Simulation summary

r2SCAN+SOC predicts that hafnium at the scandium position in cubic BaScO3 in Pm-3m, #221 (1/8 substitution) has an average DOS within approximately ±0.4 eV of the Fermi level of 0.938 states/eV per atom.
optPBE-vdW gives Sn substituting for Fe in FeAl6 in Cmcm (1 in 4) an average DOS within approximately ±0.4 eV of the Fermi level of 0.437 states/eV per atom.
DFT-HSE06 gives palladium at the silver position (next to 2 Ag, 6 Al, 2 Mo and 2 Nb) in orthorhombic NbMoAg2Al4 in Pmm2, #25 (1/8 substitution) an average DOS within approximately ±0.4 eV of the Fermi level of 0.489 states/eV per atom.
DFT-PBEsol predicts that MoRuIrO6 in P-3m1 (at 6 GPa) (remark: doubtful: the cell isn't fully relaxed) has an average DOS within approximately ±0.4 eV of the Fermi level of 0.372 states/eV per atom, a spin polarization near the Fermi level of -26.68 % and a maximum spin magnetic moment on a single atom of 1.055 μ_B.
v2-sregTM gives neutral carbon at an interstitial site in tetragonal Ti2PtCu in P4/mmm, #123 (simulation box of 32 atoms) an average DOS within approximately ±0.4 eV of the Fermi level of 1.033 states/eV per atom.
DFT-r2SCAN gives monoclinic CoRuCu10 in Cm, #8 (Cm configuration) an average DOS within approximately ±0.4 eV of the Fermi level of 0.529 states/eV per atom, a spin polarization near the Fermi level of -18.85 % and a maximum spin magnetic moment on a single atom of 1.916 μ_B.
rVV10 gives a neutral sulfur vacancy (next to 1 Hf and 2 V) in monoclinic Hf2VSnS8 in P2/m, #10 (simulation box of 36 atoms) (remark: doubtful: the moment doesn't fit the electron count, so bands are partly filled on this k-mesh) an average DOS within approximately ±0.4 eV of the Fermi level of 0.268 states/eV per atom, a spin polarization near the Fermi level of 53.74 %, a net magnetic moment of the simulation cell (spin only) of 4.717 μ_B and a maximum spin magnetic moment on a single atom of 1.639 μ_B.
DFT-r2SCAN predicts that monoclinic CaPdSi in P21/c, #14 has an average DOS within approximately ±0.4 eV of the Fermi level of 0.360 states/eV per atom, a G_VRH of 35.20 GPa, an E_VRH of 90.02 GPa, an isotropic Poisson ratio (VRH) of 0.279, a vL (polycrystal) of 4.824 km/s and an aggregate shear-wave velocity VS of 2.672 km/s.